Simulation summary

With r2SCAN, we obtain for Al2FePd8 (C2/m) (remark: metallic, and in good metals electrons carry most of the heat) a B/G of 3.50, a vl of 4.87 km/s, a S-wave velocity VS of 2.21 km/s, an average acoustic velocity of 2.50 km/s, a characteristic Debye temperature Θ of 305 K and a minimum lattice thermal conductivity of 0.87 W m⁻¹ K⁻¹.
Calculations on InNdRh (P-62m) with r2SCAN (remark: metallic, and in good metals electrons carry most of the heat) yield a B/G of 3.18, a vl of 3.95 km/s, a S-wave velocity VS of 1.86 km/s, an average acoustic velocity of 2.09 km/s, a characteristic Debye temperature Θ of 221 K and a minimum lattice thermal conductivity of 0.54 W m⁻¹ K⁻¹.